Simulation summary

formula, space group, functional, result
InAgPd2Sc4, C2/m, DFT-PBEsol, unit cell volume (16 atoms) 303.4 Å³
InNa2CsCl6, R3, DFT-HSE06, cell volume V (hexagonal axes) 886.0 Å³; number of atoms in the cell 30
WSr3N4, C2/c, r2SCAN+rVV10, unit cell volume 1798 Å³; number of formula units Z 12
AsGa3N4, Pmm2, PET-OMat-S (machine-learned potential), unit-cell volume 102.4 Å³; number of formula units Z 1
Sb2AlP3, I-4m2, r2SCAN+D3(BJ), cell volume V 297.1 Å³; number of atoms in the cell 12
AgCuGa2Se4, I-42m, PET-OMAD-S (machine-learned potential), unit-cell volume 366.2 Å³; number of atoms in the cell 16
L21 InTiNi2, -, "PET-OMat (a learned potential that was trained on PBE), at its own relaxed structure and not DFT's", volume of the conventional unit cell 229.0 Å³; number of formula units Z 4
KCu4S3, P4/mmm, DFT-r2SCAN, volume of the conventional unit cell 138.3 Å³; number of formula units Z 1; volume per atom 17.29 Å³
BaZn3Al2, Cmcm, DFT-r2SCAN, unit-cell volume 491.8 Å³; number of atoms in the cell 24
antifluorite Be2B, Fm-3m, r2SCAN0, volume of the conventional unit cell (12 atoms) 94.92 Å³; volume per atom 7.910 Å³
V3P5, Cm, DFT-r2SCAN, volume of the conventional unit cell (Z = 2) 214.1 Å³; volume per atom 13.38 Å³
Hg3Ni2Zr, P6/mmm, DFT-r2SCAN, volume of the unit cell (6 atoms) 110.1 Å³
TlSr2RbI6, R3, DFT-HSE06, cell volume (hexagonal axes) 1496 Å³; number of atoms in the cell 30
CsCl-type AlRu, -, DFT-PBE, unit-cell volume 27.25 Å³; number of atoms in the cell 2; volume per atom 13.62 Å³
InF3, R-3c, PET-OMat-S (machine-learned potential), conventional cell volume (hexagonal axes) 388.4 Å³; number of atoms in the cell 24
Tl2HSBr, P2_1/m, DFT-r2SCAN, unit cell volume (Z = 2) 271.9 Å³
antifluorite Be2C, -, AM05, conventional cell volume 80.28 Å³; number of formula units Z 4; volume per atom 6.690 Å³
Al6AsP5, Cm, DFT-PBEsol, unit-cell volume (24 atoms) 500.4 Å³
LaSF, P-6m2, DFT-PBEsol, unit-cell volume (Z = 1) 57.69 Å³
PbCd5S2Se4, Cm, MACE-MPA-0 (machine-learned potential), unit cell volume (24 atoms) 729.2 Å³; volume per atom 30.38 Å³
BaSO3, P2_1/m, DFT-r2SCAN, unit cell volume (10 atoms) 163.7 Å³; volume per atom 16.37 Å³
c-BN, -, B3LYP, volume of the conventional unit cell 47.31 Å³; number of atoms in the cell 8
MnPb2O4, P-42_1c, PBE0, unit cell volume 854.0 Å³; number of atoms in the cell 56
columbite-type Nb2MgO6, -, DFT-HSE06, cell volume V (Z = 4) 406.8 Å³; volume per atom 11.30 Å³